compound	space group	case	method	remark	result
orthorhombic Sc4SbS2	Cmcm, no. 63	-	HISS	-	theoretical band gap 0.00 eV
tetragonal Mg6SnAl intermetallic	P4/mmm, no. 123	(100) in-plane biaxial strain of +1.5%	DFT (r2SCAN)	-	density of states within about 0.2 eV of the Fermi level 0.397 states/eV per atom; energy relative to the unstrained cell 3.089 meV/atom; mean in-plane stress, positive in tension 1.298 GPa
rhombohedral indium aluminum oxide InAlO3	R3c, no. 161	(10-10) in-plane biaxial strain of -3%	GW (G₀W₀@HSE06)	-	theoretical band gap 4.88 eV
orthorhombic indium gallium aluminum antimonide In2GaAlSb4	Amm2, no. 38	-	PET-OMAD-S (machine-learned potential)	-	bulk modulus 44 GPa
monoclinic TlZnPO4 (thallium zinc phosphate)	P21, no. 4	-	hybrid DFT (HSE06)	-	theoretical band gap 5.09 eV
hexagonal SrSO4 (strontium sulfate)	P6422, no. 181	at a temperature of 300 K	DFT (r2SCAN)	-	isochoric heat capacity 1.65 MJ/(m³ K)
orthorhombic SiTe2 (silicon ditelluride)	Ibam, no. 72	-	r2SCAN+D3(BJ)	-	lowest optical phonon at the zone centre (negative if imaginary) 44.28 cm⁻¹
tetragonal Nb2Pt3 intermetallic	I4/mmm, no. 139	-	PBEsol+DMFT	-	largest lasting moment of a d shell in the paramagnet 0.160 μB; largest instantaneous moment of a d shell 1.719 μB; mass enhancement of the quasiparticles 1.098
monoclinic BaZrS3 (barium zirconium sulfide)	Cc, no. 9	-	r2SCAN+rVV10 shifted to the HSE06 gap	-	refractive index at long wavelengths 2.77; electronic permittivity 7.66; refractive index at 589 nm 2.67; birefringence at long wavelengths 0.308; birefringence at 589 nm 0.332; onset of direct absorption at 1 per μm 1.02 eV
orthorhombic barium calcium cadmium antimonide BaCaCdSb2	Cmc21, no. 36	-	mBEEF	-	hole mass (harmonic mean over directions) 0.257 m_e
FeAs2(101) on a ZrOS(100) substrate	-	-	r2SCAN+rVV10 with HSE06 band edges	-	valence offset (film less substrate) 1.52 eV; conduction offset (film less substrate) -0.643 eV
Sb(0001)–1L-GaTe interface	-	-	r2SCAN+rVV10	-	unrelaxed work of separation 0.210 J/m²; spacing 3.722 Å; work function of the contact 4.071 eV; change of vacuum level on adding the sheet -0.118 eV
monoclinic Pb6S5Te	P2/m, no. 10	-	DFT-LDA	-	volume 25.7 Å³ per atom
triclinic C14H20CuN10O8	P-1, no. 2	-	r2SCAN+rVV10	-	magnetisation 0.024 T
triclinic Pb6B10O21	P-1, no. 2	fluorine substituting for oxygen (FO), Wyck. 2i, x/a = 0.45, y/b = 0.78, z/c = 0.47	hybrid DFT (HSE06)	-	transition level above valence band (+1/0) 3.69 eV; transition level below conduction band (+1/0) 0.67 eV; transition level above valence band (0/-1) 3.72 eV; transition level below conduction band (0/-1) 0.64 eV
Ag2CuPTe4	I-4	holes	HSE06+SOC	-	highest power factor over relaxation time (300 K) 5.9 ×10¹⁰ W/(m K² s); highest power factor over relaxation time (600 K) 21 ×10¹⁰ W/(m K² s); highest power factor over relaxation time (900 K) 38 ×10¹⁰ W/(m K² s)
cubic Li2NiIn intermetallic	F-43m, no. 216	-	WC	-	density of states within about 0.2 eV of the Fermi level 0.463 states/eV per atom; mean Fermi velocity 6.798 10⁵ m/s
orthorhombic cesium permanganate	Pnma, no. 62	(001) surface plane, film 4.0 angstroms in thickness	DFT-LDA	doubtful: it includes the strain energy of another functional's geometry	surface energy 0.16 J/m²
CsSr2Cr2F11	I4/mmm	-	r2SCAN+U	-	energy above hull 2 meV/atom; density 4.08 g/cm³
trigonal Sn3Ge8Pb	P3m1, no. 156	(11-20) in-plane biaxial strain of -2.25%	GFN1-xTB (tight binding)	-	energy relative to the unstrained cell 6.662 meV/atom; mean in-plane stress, positive in tension -1.715 GPa
Rh2Ta9S6	P-62m	-	DFT (r2SCAN)	-	plasma frequency 1.94 eV; rms Fermi velocity 2.61 ×10⁵ m/s; resistivity times mean free path 39.1 ×10⁻¹⁶ Ω m²; lowest plasma frequency 1.09 eV; highest plasma frequency 2.98 eV; resistivity times mean free path along best axis 18.6 ×10⁻¹⁶ Ω m²
L10 AuPd	-	-	PBEsol+DMFT	-	largest lasting moment of a d shell in the paramagnet 0.043 μB; largest instantaneous moment of a d shell 0.647 μB; mass enhancement of the quasiparticles 1.056
tetragonal Cs2TaI2Br4	I4/mmm, no. 139	-	r2SCAN+rVV10 shifted to the HSE06 gap	-	refractive index at 589 nm (across c) 1.97; refractive index at 589 nm (along c) 1.96
Ti3Sn7O20	Cmmm	Sb on Sn's site, site 4l at 0 0.5 0.1	DD-RSH-CAM	-	transition level above valence band (+1/0) 3.63 eV; transition level below conduction band (+1/0) 1.46 eV